## Al₃BAs₄ [R3m]
PBEsol results
volume of the conventional unit cell (hexagonal axes, Z = 3): 495.3 Å³

## AgZr₃ [P6̄m2]
r2SCAN results
volume of the conventional unit cell (Z = 1): 87.73 Å³
volume per atom: 21.93 Å³

## ScBN2 [R3]
PBE+D3(BJ) results
volume of the conventional unit cell (hexagonal axes, 36 atoms): 419.8 Å³
volume per atom: 11.66 Å³

## CaTl₂Bi₂ [I4/mmm]
PBEsol results
volume of the conventional unit cell (Z = 2): 321.9 Å³
volume per atom: 32.19 Å³

## tetradymite-type Sb₂SeTe₂
PBE+D3(BJ) results
volume of the conventional unit cell (hexagonal axes, 15 atoms): 445.3 Å³

## CrC₆O₆ (hexacarbonylchromium) [Pnma]
revPBE results
remark: it relaxed far from the starting structure
volume of the conventional unit cell (Z = 4): 1364 Å³
volume per atom: 26.24 Å³

## MnNiP [P-62m]
SevenNet-l3i5 (machine-learned potential) results
volume of the conventional unit cell (Z = 3): 102.6 Å³
volume per atom: 11.40 Å³

## MnCoAsF [P4/nmm]
r2SCAN+rVV10 results
volume of the conventional unit cell (8 atoms): 104.9 Å³